## SrIrRhO6 (P-31c)
r2SCAN results
conventional cell volume: 250.3 Å³
number of atoms in the cell: 18

## Nb7Ni (Im-3m)
r2SCAN results
unit cell volume (Z = 2): 272.7 Å³